Calculated properties

At the r²SCAN level, orthorhombic Mn5Rh6As (space group Immm) shows a unit-cell volume (Z = 2) of 334.6 Å³ and a volume per atom of 13.94 Å³.

At the HSE06 level, monoclinic AuInSTe (space group Cc) (remark: doubtful: two programs disagree under PBEsol) shows a unit cell volume of 490.5 Å³ and a number of atoms in the cell of 16.

According to r2SCAN+rVV10, Cr2SnSe5 (space group C2/m) has a unit cell volume (Z = 4) of 703.4 Å³ and a volume per atom of 21.98 Å³.

At the PBE level, monoclinic PtNi3Ge4 (space group Pm) shows a unit cell volume of 116.5 Å³, a number of atoms in the cell of 8 and a volume per atom of 14.56 Å³.

According to OFR2, cubic W3Ti (space group Pm-3n) has a volume of the conventional unit cell (8 atoms) of 127.4 Å³ and a volume per atom of 15.93 Å³.

At the PET-MAD-S 1.6 (machine-learned potential) level, TaNbO5 (space group P21/m) shows a unit cell volume (14 atoms) of 194.4 Å³ and a volume per atom of 13.88 Å³.

According to r²SCAN, hexagonal YbPdSn (space group P-62m) has a conventional cell volume of 194.6 Å³ and a number of atoms in the cell of 9.

At the r²SCAN level, trigonal RhCu2Al3 (space group P-3m1) shows a unit cell volume of 78.19 Å³ and a number of atoms in the cell of 6.

At the PBEsol level, rhombohedral MgZn4Se5 (space group R3m) shows a volume of the unit cell (hexagonal axes) of 694.3 Å³, a number of formula units Z of 3 and a volume per atom of 23.14 Å³.

At the r²SCAN level, orthorhombic HfO2 (space group Pbcn) shows a cell volume V (Z = 4) of 147.0 Å³.

According to HSE06, monoclinic Zn4Cd2Te5Se (space group Cm) has a conventional cell volume of 719.8 Å³ and a number of atoms in the cell of 24.

According to rev-vdW-DF2, rhombohedral GaInNSb (space group R3m) has a unit cell volume (hexagonal axes) of 241.6 Å³ and a number of formula units Z of 3.

At the PET-MAD-S 1.6 (machine-learned potential) level, orthorhombic VMoN2 (space group Pnnm) shows a conventional cell volume of 75.13 Å³ and a number of formula units Z of 2.

At the r²SCAN level, WTi4C5 (space group R-3m) shows a conventional cell volume (hexagonal axes) of 305.3 Å³, a number of formula units Z of 3 and a volume per atom of 10.18 Å³.

According to GAM, monoclinic Li2Pb2S3 (space group C2/m) has a unit cell volume (14 atoms) of 351.3 Å³ and a volume per atom of 25.10 Å³.

At the PBE level, orthorhombic Fe2B2Si (space group Cmcm) shows a unit cell volume of 183.6 Å³ and a number of formula units Z of 4.